Calculated properties

RbZrCl₅ [C2/c] by r2SCAN+rVV10 shifted to the HSE06 gap -> onset of direct absorption at 1 per μm 4.27 eV, theoretical onset above band gap 0.10 eV, onset of direct absorption at 10 per μm 4.47 eV, direct absorption at 589 nm 0.00 per μm, efficiency of an ideal solar cell 0.5 μm thick by direct absorption 0.0 %
Cs₃RbCl₄ [Cmmm] by r2SCAN+rVV10 shifted to the HSE06 gap -> onset of direct absorption at 1 per μm 6.29 eV, theoretical onset above band gap 0.10 eV, onset of direct absorption at 10 per μm 6.81 eV, direct absorption at 589 nm 0.00 per μm, efficiency of an ideal solar cell 0.5 μm thick by direct absorption 0.0 %
lanthanum chromium borate (LaCr₃(BO₃)₄) [R32] by r2SCAN+U shifted to the HSE06 gap -> onset of direct absorption at 1 per μm 4.92 eV, theoretical onset above band gap 0.22 eV, onset of direct absorption at 10 per μm 5.27 eV, direct absorption at 589 nm 0.00 per μm, efficiency of an ideal solar cell 0.5 μm thick by direct absorption 0.0 %
K₃Pr₂HoSe₆ [C2/m] by r2SCAN+rVV10 shifted to the HSE06 gap (remark: 4f levels left out) -> onset of direct absorption at 1 per μm 3.28 eV, theoretical onset above band gap 0.63 eV, onset of direct absorption at 10 per μm 3.41 eV, direct absorption at 589 nm 0.00 per μm, efficiency of an ideal solar cell 0.5 μm thick by direct absorption 2.0 %
Rb₂KPbF₈ [P2/m] by r2SCAN shifted to the HSE06 gap -> onset of direct absorption at 1 per μm 4.16 eV, theoretical onset above band gap 0.09 eV, onset of direct absorption at 10 per μm 5.32 eV, direct absorption at 589 nm 0.00 per μm, efficiency of an ideal solar cell 0.5 μm thick by direct absorption 0.0 %
K6Te2Se [Immm] by r2SCAN+rVV10 shifted to the HSE06 gap -> onset of direct absorption at 1 per μm 3.07 eV, theoretical onset above band gap 0.14 eV, onset of direct absorption at 10 per μm 3.74 eV, direct absorption at 589 nm 0.00 per μm, efficiency of an ideal solar cell 0.5 μm thick by direct absorption 4.0 %
C₂H₅FeN₂O₂S [P2₁/c] by r2SCAN+rVV10 shifted to the HSE06 gap -> onset of direct absorption at 1 per μm 3.41 eV, theoretical onset above band gap 0.02 eV, onset of direct absorption at 10 per μm 3.77 eV, direct absorption at 589 nm 0.00 per μm, efficiency of an ideal solar cell 0.5 μm thick by direct absorption 1.6 %
Fr4KLiGa2F12 [R-3m] by r2SCAN shifted to the HSE06 gap -> onset of direct absorption at 1 per μm 8.33 eV, theoretical onset above band gap 0.22 eV, onset of direct absorption at 10 per μm 9.03 eV, direct absorption at 589 nm 0.00 per μm, efficiency of an ideal solar cell 0.5 μm thick by direct absorption 0.0 %
Pd₂As₂O₇ [C2/c] by r2SCAN shifted to the HSE06 gap -> onset of direct absorption at 1 per μm 2.91 eV, theoretical onset above band gap 0.14 eV, onset of direct absorption at 10 per μm 3.04 eV, direct absorption at 589 nm 0.00 per μm, efficiency of an ideal solar cell 0.5 μm thick by direct absorption 5.5 %
zinc hydrogen sulfate (Zn(HSO₄)₂) [P2₁/c] by r2SCAN shifted to the HSE06 gap -> onset of direct absorption at 1 per μm 8.08 eV, theoretical onset above band gap 0.95 eV, onset of direct absorption at 10 per μm 8.61 eV, direct absorption at 589 nm 0.00 per μm, efficiency of an ideal solar cell 0.5 μm thick by direct absorption 0.0 %
BaCo(SeO₄)₂ [R3̄] by r2SCAN+U shifted to the HSE06 gap -> onset of direct absorption at 1 per μm 4.84 eV, theoretical onset above band gap 0.60 eV, onset of direct absorption at 10 per μm 5.88 eV, direct absorption at 589 nm 0.00 per μm, efficiency of an ideal solar cell 0.5 μm thick by direct absorption 0.0 %
Sr3Al2ZrO8 [P-3m1] by r2SCAN shifted to the HSE06 gap -> onset of direct absorption at 1 per μm 5.17 eV, theoretical onset above band gap 0.11 eV, onset of direct absorption at 10 per μm 5.83 eV, direct absorption at 589 nm 0.00 per μm, efficiency of an ideal solar cell 0.5 μm thick by direct absorption 0.0 %
FrNaH₂ [P4/nmm] by r2SCAN shifted to the HSE06 gap -> onset of direct absorption at 1 per μm 3.68 eV, theoretical onset above band gap 0.24 eV, onset of direct absorption at 10 per μm 4.20 eV, direct absorption at 589 nm 0.00 per μm, efficiency of an ideal solar cell 0.5 μm thick by direct absorption 0.6 %
CdCo₂F₆ [P3̄1m] by r2SCAN+U shifted to the HSE06 gap -> onset of direct absorption at 1 per μm 4.93 eV, theoretical onset above band gap 0.94 eV, onset of direct absorption at 10 per μm 6.91 eV, direct absorption at 589 nm 0.00 per μm, efficiency of an ideal solar cell 0.5 μm thick by direct absorption 0.0 %
SrCa₃N₂Br₂ [Pm] by r2SCAN shifted to the HSE06 gap -> onset of direct absorption at 1 per μm 3.39 eV, theoretical onset above band gap 0.07 eV, onset of direct absorption at 10 per μm 3.89 eV, direct absorption at 589 nm 0.00 per μm, efficiency of an ideal solar cell 0.5 μm thick by direct absorption 1.8 %
Na₂SnGeBr₆ [R3] by r2SCAN+rVV10 shifted to the HSE06 gap -> onset of direct absorption at 1 per μm 3.19 eV, theoretical onset above band gap 0.04 eV, onset of direct absorption at 10 per μm 3.61 eV, direct absorption at 589 nm 0.00 per μm, efficiency of an ideal solar cell 0.5 μm thick by direct absorption 2.8 %
Cs₂KRuOF₅ [I4mm] by r2SCAN shifted to the HSE06 gap -> onset of direct absorption at 1 per μm 3.77 eV, theoretical onset above band gap 0.44 eV, onset of direct absorption at 10 per μm 5.74 eV, direct absorption at 589 nm 0.00 per μm, efficiency of an ideal solar cell 0.5 μm thick by direct absorption 0.3 %
SiTeS [P2₁/c] by r2SCAN+rVV10 shifted to the HSE06 gap -> onset of direct absorption at 1 per μm 2.81 eV, theoretical onset above band gap 0.14 eV, onset of direct absorption at 10 per μm 3.11 eV, direct absorption at 589 nm 0.00 per μm, efficiency of an ideal solar cell 0.5 μm thick by direct absorption 6.5 %
CaMg2Al2N4 [Cm] by r2SCAN shifted to the HSE06 gap -> onset of direct absorption at 1 per μm 3.87 eV, theoretical onset above band gap 0.46 eV, onset of direct absorption at 10 per μm 4.55 eV, direct absorption at 589 nm 0.00 per μm, efficiency of an ideal solar cell 0.5 μm thick by direct absorption 0.5 %
Li₂TlSbCl₆ [R3̄] by r2SCAN+rVV10 shifted to the HSE06 gap -> onset of direct absorption at 1 per μm 3.61 eV, theoretical onset above band gap 0.07 eV, onset of direct absorption at 10 per μm 3.94 eV, direct absorption at 589 nm 0.00 per μm, efficiency of an ideal solar cell 0.5 μm thick by direct absorption 0.8 %
Cs2HfCl8 [C2/m] by r2SCAN+rVV10 shifted to the HSE06 gap -> onset of direct absorption at 1 per μm 4.32 eV, theoretical onset above band gap 0.18 eV, onset of direct absorption at 10 per μm 4.38 eV, direct absorption at 589 nm 0.00 per μm, efficiency of an ideal solar cell 0.5 μm thick by direct absorption 0.0 %
lutetium hafnate (Lu₂Hf₂O₇) [C2/m] by r2SCAN shifted to the HSE06 gap -> onset of direct absorption at 1 per μm 6.14 eV, theoretical onset above band gap 0.37 eV, onset of direct absorption at 10 per μm 7.10 eV, direct absorption at 589 nm 0.00 per μm, efficiency of an ideal solar cell 0.5 μm thick by direct absorption 0.0 %
Rb₂UBr₅F [Cm] by r2SCAN+U shifted to the HSE06 gap -> onset of direct absorption at 1 per μm 3.36 eV, theoretical onset above band gap 0.13 eV, onset of direct absorption at 10 per μm 5.22 eV, direct absorption at 589 nm 0.00 per μm, efficiency of an ideal solar cell 0.5 μm thick by direct absorption 0.8 %
K₂BaCaCl₆ [P2₁/c] by r2SCAN+rVV10 shifted to the HSE06 gap -> onset of direct absorption at 1 per μm 6.88 eV, theoretical onset above band gap 0.10 eV, onset of direct absorption at 10 per μm 7.40 eV, direct absorption at 589 nm 0.00 per μm, efficiency of an ideal solar cell 0.5 μm thick by direct absorption 0.0 %